Calculated properties

## Mg2LaPt2 (I4/mmm)
rVV10 results
cell volume V: 218.9 Å³
number of atoms in the cell: 10
volume per atom: 21.89 Å³

## BaZnBiH (P3m1)
r²SCAN-L results
cell volume V (4 atoms): 98.76 Å³
volume per atom: 24.69 Å³

## ScInO3 (P63/mmc)
PET-MAD-S 1.6 (machine-learned potential) results
cell volume V: 129.6 Å³
number of formula units Z: 2

## TiAlAg2 (Cmcm)
PET-OMat-S (machine-learned potential) results
cell volume V: 270.8 Å³
number of atoms in the cell: 16

## barium magnesium fluoride (BaMgF4) (Cmc2_1)
r²SCAN results
cell volume V (Z = 4): 347.5 Å³

## WRu2Ir (Ama2)
HSE06 results
cell volume V (Z = 4): 223.1 Å³
volume per atom: 13.94 Å³

## CoPt3Cu4 (P-1)
PBEsol results
cell volume V (Z = 1): 103.0 Å³
volume per atom: 12.87 Å³

## In7AlAs8 (Amm2)
r²SCAN results
cell volume V (32 atoms): 886.1 Å³
volume per atom: 27.69 Å³